DFT results

[r²SCAN+rVV10] Rb3CuAu3 [Cmcm]: density = 7.37 g/cm³, energy above competing phases = 101 meV/atom, cohesive energy = 2.69 eV/atom, states at Fermi level = 0.25 per eV per atom
[HSE06] Cs3Au2I [C2/c]: density = 4.636 g/cm³, mean distance to the nearest neighbour = 3.755 Å, lattice constant a = 9.308 Å, lattice constant b = 16.14 Å, lattice constant c = 9.299 Å, β of the conventional cell = 109.4 °